formula, symmetry, functional, result
NbBr2F2, I4/mmm, "r2SCAN, for the best-conducting or the mean polarisation", photon energy at which the imaginary part of the interband dielectric function reaches 1 (highest-conductivity polarization or polarization average) 1.90 eV; E_pl of the lowest plasmon mode (best-conducting or average polarization) 0.70 eV
Y3SnC, Pm-3m, "r2SCAN, for the best-conducting or the mean polarisation", photon energy at which the imaginary part of the interband dielectric function reaches 1 (highest-conductivity polarization or polarization average) 0.61 eV; E_pl of the lowest plasmon mode (best-conducting or average polarization) 10.20 eV
orthorhombic PdSe2, Pbca, "r2SCAN+rVV10, for the best-conducting or the mean polarisation", photon energy at which the imaginary part of the interband dielectric function reaches 1 (highest-conductivity polarization or polarization average) 0.77 eV
Mg3InS4, "P4/mmm, no. 123", "r2SCAN+rVV10, for the best-conducting or the mean polarisation", photon energy at which the imaginary part of the interband dielectric function reaches 1 (highest-conductivity polarization or polarization average) 3.58 eV; E_pl of the lowest plasmon mode (best-conducting or average polarization) 1.75 eV
antiperovskite Sc3SnC, -, "r2SCAN, for the best-conducting or the mean polarisation", photon energy at which the imaginary part of the interband dielectric function reaches 1 (highest-conductivity polarization or polarization average) 0.90 eV; E_pl of the lowest plasmon mode (best-conducting or average polarization) 0.65 eV
ordered Sr0.5Ca0.5PdP, "P-6m2, no. 187", "r2SCAN, for the best-conducting or the mean polarisation", photon energy at which the imaginary part of the interband dielectric function reaches 1 (highest-conductivity polarization or polarization average) 0.64 eV; E_pl of the lowest plasmon mode (best-conducting or average polarization) 3.63 eV
TlHf2Se6, "Immm, no. 71", "r2SCAN+rVV10, for the best-conducting or the mean polarisation", photon energy at which the imaginary part of the interband dielectric function reaches 1 (highest-conductivity polarization or polarization average) 1.29 eV; E_pl of the lowest plasmon mode (best-conducting or average polarization) 18.94 eV
PdBr2F, Immm, "r2SCAN+rVV10, for the best-conducting or the mean polarisation", photon energy at which the imaginary part of the interband dielectric function reaches 1 (highest-conductivity polarization or polarization average) 1.02 eV
RbHf2Se6, "Immm, no. 71", "r2SCAN+rVV10, for the best-conducting or the mean polarisation", photon energy at which the imaginary part of the interband dielectric function reaches 1 (highest-conductivity polarization or polarization average) 1.49 eV; E_pl of the lowest plasmon mode (best-conducting or average polarization) 14.63 eV
AlB2-type LuB2, -, "r2SCAN, for the best-conducting or the mean polarisation", photon energy at which the imaginary part of the interband dielectric function reaches 1 (highest-conductivity polarization or polarization average) 1.27 eV; E_pl of the lowest plasmon mode (best-conducting or average polarization) 19.54 eV